Calculated properties

Calculations on B3 Ca4 Dy1 O10 (space group Cm, no. 8) (evaluated at temperature T = 300 K) with r2SCAN yield a median group speed of heat-conducting phonon modes of 2.5 km s⁻¹.

Calculations on Cu3V2O8 (space group P21/c) (at 600 K) with r2SCAN yield a median v_g (heat carriers, highest-κ direction) of 2.9 km s⁻¹ and a median heat-carrier lifetime in the most thermally conductive direction of 5.7 ps.

With r2SCAN, we obtain for Al2 Ca1 S4 (space group Cccm, no. 66) (evaluated at temperature T = 300 K) a median v_g (heat carriers, highest-κ direction) of 2.6 km s⁻¹ and a median heat-carrier lifetime in the most thermally conductive direction of 3.0 ps.

With r²SCAN+U, we obtain for MnGeTeO6 (space group P312) (at 600 K) a median heat-carrier speed in the least thermally conductive direction of 1.9 km s⁻¹ and a median lifetime of phonons carrying heat along the worst-conducting direction of 5.3 ps.

Calculations on alpha-SnSe (space group Pnma, no. 62) (evaluated at temperature T = 300 K) with r²SCAN+rVV10 yield a median v_g (heat carriers, highest-κ direction) of 1.2 km s⁻¹ and a median heat-carrier lifetime in the most thermally conductive direction of 8.9 ps.

With r²SCAN+rVV10, we obtain for Ge1 Pt1 S4 (space group C2/m, no. 12) (evaluated at temperature T = 300 K) a median v_g (heat carriers, highest-κ direction) of 2.9 km s⁻¹ and a median heat-carrier lifetime in the most thermally conductive direction of 20 ps.

With r2SCAN, we obtain for hexagonal LiCdBO3 (evaluated at temperature T = 300 K) a median v_g (heat carriers, highest-κ direction) of 2.9 km s⁻¹ and a median heat-carrier lifetime in the most thermally conductive direction of 7.6 ps.

Calculations on Al1 Ca2 S5 Sc1 (space group Cmc21, no. 36) (evaluated at temperature T = 600 K) with r2SCAN yield a median v_g (heat carriers, highest-κ direction) of 1.8 km s⁻¹ and a median heat-carrier lifetime in the most thermally conductive direction of 0.98 ps.

Calculations on C1 Mg1 N2 (space group P63/mmc, no. 194) (evaluated at temperature T = 300 K) with r2SCAN yield a median group speed of heat-conducting phonon modes of 4.5 km s⁻¹.

With r²SCAN+rVV10, we obtain for In1 S1 Sb1 (space group C2/m, no. 12) (evaluated at temperature T = 600 K) a median heat-carrier speed in the least thermally conductive direction of 0.80 km s⁻¹ and a median lifetime of phonons carrying heat along the worst-conducting direction of 12 ps.